{"formula": "GeS₂", "sg": "P4₂/nmc, No. 137", "xc": "r2SCAN+rVV10", "static dielectric constant κ": 8}
{"formula": "TiFe₄In", "sg": "F-43m, No. 216", "xc": "DFT (r2SCAN)", "d_NN(Fe–Fe) [Å]": 2.44, "shortest Fe–In distance [Å]": 2.87, "shortest Ti–Fe distance [Å]": 2.87}
{"formula": "Tl₂UCl₄F₂", "sg": "C2/m, No. 12", "xc": "r2SCAN+rVV10 shifted to the HSE06 gap", "principal refractive index at 589 nm (axis inclined 46° to c)": 1.81, "n(589 nm) at 13° from the b axis": 1.89, "principal refractive index at 589 nm (40° from a)": 1.90}
{"formula": "ZnSeO₃", "sg": "Pnma, No. 62", "case": "S_O defect, Wyckoff 8d, x = 0.19, y = 0.08, z = 0.37", "xc": "r2SCAN with HSE06 band edges", "remark": "further charges may be stable", "trap level E_t − E_v (4+/3+) [eV]": 0.40, "trap depth E_c − E_t (4+/3+) [eV]": 4.78, "trap level E_t − E_v (3+/2+) [eV]": 0.70, "trap depth E_c − E_t (3+/2+) [eV]": 4.48, "trap level E_t − E_v (2+/0) [eV]": 1.27, "trap depth E_c − E_t (2+/0) [eV]": 3.91}
{"formula": "CsYP2O7", "sg": "P21/c", "xc": "DFT (r2SCAN)", "density-of-states mass of conduction electrons [m_e]": 0.52, "300 K effective density of conduction-band states N_C [cm⁻³]": 9.3e+18, "gap to the next-higher conduction band [eV]": 0.77, "hole effective mass [m_e]": 13, "hole DOS mass m_dh [m_e]": 10, "effective DOS N_v (T = 300 K) [cm⁻³]": 7.9e+20}
{"formula": "InSbS", "sg": "C2/m, No. 12", "case": "Hᵢ defect, in the growth regime where the defect forms most readily", "xc": "r2SCAN+rVV10 with HSE06 band edges", "energy of formation for net charge +1 with the electron chemical potential at the VBM [eV]": 1.11, "energy of formation for net charge 0 with the electron chemical potential at the VBM [eV]": 2.14, "energy of formation for net charge -1 with the electron chemical potential at the VBM [eV]": 2.71}
{"formula": "CsTa2S4", "sg": "Pnnm", "xc": "r2SCAN+rVV10", "Ta quadrupolar coupling magnitude [MHz]": 706, "frequency of the uppermost Ta NQR line [MHz]": 148}
{"formula": "LaY₂Te₄", "sg": "Cmcm, No. 63", "xc": "r2SCAN+rVV10", "ΔH_f [eV atom⁻¹]": -1.7}
{"formula": "RbAg₂FeV₂O₈", "sg": "P-3, No. 147", "xc": "r2SCAN + SOC", "magnetocrystalline anisotropy coefficient [MJ/m³]": -0.21, "magnetic anisotropy ΔE [meV per magnetic atom]": -0.25}
{"formula": "Ba₂Ga₂SiO₇", "sg": "P2₁, No. 4", "xc": "DFT (r2SCAN)", "conduction-band Fröhlich electron–phonon coupling constant": 2.24, "polaronic binding energy of a conduction electron [meV]": 121, "polaron mass for electrons [m_e]": 0.64, "hole polaron coupling constant (Froehlich alpha)": 11.9, "mean longitudinal optical phonon energy [meV]": 53}
{"formula": "La₃HfN₄", "sg": "Cmmm, No. 65", "xc": "DFT (r2SCAN)", "interband imaginary permittivity ε″ at 0.5 eV": 6.3, "interband imaginary permittivity ε″ at 0.75 eV": 3.3, "interband imaginary permittivity ε″ at 1 eV": 0.94, "interband imaginary permittivity ε″ at 1.25 eV": 0.68, "interband imaginary permittivity ε″ at 1.5 eV": 1.8, "interband imaginary permittivity ε″ at 2 eV": 2.6}
{"formula": "TaNi4Ir", "sg": "F-43m", "xc": "DFT (r2SCAN)", "shear modulus [GPa]": 139, "elastic modulus (E) [GPa]": 356}